compound; method; remark; result
YSi2(11-20) [P6/mmm] grown on BaAgSb(10-10) [P6_3/mmc]; r2SCAN+rVV10; this method failed a lab check: work of separation; W_sep 0.81 J/m2
Ir(110) [Fm-3m] grown on TiIr3(110) [Pm-3m], lattice match 3; r2SCAN+rVV10; -; "W_sep 7.12 J/m2; shortest interatomic distance across the interface 2.67 Å; contact potential V_c 0.318 eV"
Ru(0001) on corundum-type In2O3(0001); r2SCAN+rVV10; this method failed a lab check: a work of adhesion's change between two substrates; "W_sep 1.43 J/m2; effective work of adhesion min(W_sep, 2γ_metal) 1.43 J/m2; θ_c 124 deg"
InGaP2(100) [P-4m2] [zincblende (110)] grown on ZrMo2O8(001) [C2/c]; r2SCAN+rVV10; -; "W_sep 0.62 J/m2; shortest interatomic distance across the interface 1.97 Å; dipole potential step across the interface 0.08 eV"
Cr2O3(0001) [R-3c] grown on BN(0001) [P6_3/mmc]; r2SCAN+rVV10; -; "W_sep 0.404 J/m2; shortest interatomic distance across the interface 2.66 Å; dipole potential step across the interface 0.627 eV"
BaSiF6(11-20) [R-3m] grown on RuAl2(001) [Fddd]; r2SCAN+rVV10; -; "W_sep 0.412 J/m2; shortest interatomic distance across the interface 2.43 Å; dipole potential step across the interface -0.551 eV"
Pd(111) [Fm-3m] grown on Ta(100) [Im-3m], lattice match 2; r2SCAN+rVV10; -; "W_sep 5.25 J/m2; shortest interatomic distance across the interface 2.46 Å; contact potential V_c 1.43 eV"
NbGe2(0001) [P6_222] grown on YNi2(111) [Fd-3m]; r2SCAN+rVV10; -; "W_sep 3.20 J/m2; shortest interatomic distance across the interface 2.44 Å; contact potential V_c 0.668 eV"
MgCu2(111) [Fd-3m] grown on GeSb2Te4(0001) [R-3m]; r2SCAN+rVV10; this method failed a lab check: work of separation; W_sep 1.10 J/m2
Fm-3m Cs2GeF6(111) on R-3m Ba3P2O8(0001); r2SCAN+rVV10; -; "W_sep 0.310 J/m2; shortest interatomic distance across the interface 3.00 Å; dipole potential step across the interface -0.00127 eV"
Mg2Sn(110) [Fm-3m] grown on Ag2SiO3(010) [P2_12_12_1], lattice match 2; r2SCAN+rVV10; -; "W_sep 2.29 J/m2; shortest interatomic distance across the interface 1.90 Å; dipole potential step across the interface -1.17 eV"
Fe2B(001) [I4/mcm] grown on NiSb(10-10) [P6_3/mmc], lattice match 2; r2SCAN+rVV10; -; "W_sep 2.50 J/m2; shortest interatomic distance across the interface 2.07 Å; contact potential V_c 0.519 eV"
NiO(100) [Fm-3m] grown on MgO(100) [Fm-3m]; r2SCAN+rVV10; -; "W_sep 2.73 J/m2; shortest interatomic distance across the interface 2.07 Å; dipole potential step across the interface 0.982 eV"
AlSb(111)B [F-43m] grown on MoSe2(0001) [P6_3/mmc]; r2SCAN+rVV10; -; "W_sep 0.40 J/m2; shortest interatomic distance across the interface 2.51 Å; dipole potential step across the interface 0.36 eV"
P-3m1 ZrTe2(0001) on F-43m CdS(111)A; r2SCAN+rVV10; this method failed a lab check: work of separation; W_sep 0.38 J/m2
Pbam Ca2SnO4(010) on R-3m NaLuS2(0001); r2SCAN+rVV10; -; "W_sep 1.19 J/m2; shortest interatomic distance across the interface 2.25 Å; dipole potential step across the interface 1.55 eV"
Pm-3m SrMg(111) on R-3m RbSmO2(0001); r2SCAN+rVV10; this method failed a lab check: work of separation; W_sep 0.148 J/m2
Cu2CdSiTe4(110) [I-42m] grown on BaSnO3(110) [Pm-3m], lattice match 3; r2SCAN+rVV10; -; "W_sep 0.917 J/m2; shortest interatomic distance across the interface 1.88 Å; dipole potential step across the interface 0.458 eV"
P4132 Ta3Al2C(100) on P-421m AgYTe2(001); r2SCAN+rVV10; this method failed a lab check: work of separation; W_sep 1.88 J/m2
Si3N4(10-10) [P6_3/m] grown on RuP2(010) [Pnnm]; r2SCAN+rVV10; -; "W_sep 1.63 J/m2; shortest interatomic distance across the interface 1.75 Å; dipole potential step across the interface -1.17 eV"
Co2MnSi(110) [Fm-3m] grown on Ba3SnO(110) [Pm-3m]; r2SCAN+rVV10; -; "W_sep 1.18 J/m2; shortest interatomic distance across the interface 3.10 Å; contact potential V_c 3.03 eV"
Ta2N(11-2-1) [P-31m] grown on PbS(110) [Fm-3m]; r2SCAN+rVV10; this method failed a lab check: work of separation; W_sep 2.14 J/m2
BiInO3(100) [Pna2_1] grown on CdTe(110) [F-43m]; r2SCAN+rVV10; -; "W_sep 0.459 J/m2; shortest interatomic distance across the interface 2.21 Å; dipole potential step across the interface -0.356 eV"
Ag3Sn(001) [Pmmn] grown on TiTc(100) [Pm-3m]; r2SCAN+rVV10; -; "W_sep 3.44 J/m2; shortest interatomic distance across the interface 2.77 Å; contact potential V_c 0.13 eV"
Pd13Te3(111) [Fd-3m] grown on Ta(111) [Im-3m]; r2SCAN+rVV10; -; "W_sep 5.53 J/m2; shortest interatomic distance across the interface 2.62 Å; contact potential V_c 0.70 eV"
Pd3B(010) [Pnma] grown on MoSe2(0001) [P6_3/mmc]; r2SCAN+rVV10; this method failed a lab check: work of separation; W_sep 1.21 J/m2
TiAl(001) [P4/mmm] grown on CdF2(111) [Fm-3m]; r2SCAN+rVV10; this method failed a lab check: work of separation; W_sep 2.80 J/m2
YOF(0001) [R-3m] grown on MoS2(0001) [R3m]; r2SCAN+rVV10; -; "W_sep 0.27 J/m2; shortest interatomic distance across the interface 3.00 Å; dipole potential step across the interface -0.03 eV"
RbIO3(11-20) [R3m] grown on ScVO4(100) [I4_1/amd]; r2SCAN+rVV10; -; "W_sep 0.907 J/m2; shortest interatomic distance across the interface 2.18 Å; dipole potential step across the interface -1.43 eV"
Re(0001) [P6_3/mmc] grown on Al(111) [Fm-3m], lattice match 2; r2SCAN+rVV10; -; "W_sep 4.60 J/m2; shortest interatomic distance across the interface 2.65 Å; contact potential V_c 0.807 eV"
CdBr2(0001) [P6_3mc] [4H polytype] grown on ScAl3C3(0001) [P6_3/mmc]; r2SCAN+rVV10; -; "W_sep 0.624 J/m2; shortest interatomic distance across the interface 2.95 Å"
P-421c Pd4Se(001) on Fm-3m LaBi(100); r2SCAN+rVV10; -; "W_sep 2.30 J/m2; shortest interatomic distance across the interface 2.54 Å; contact potential V_c 0.93 eV"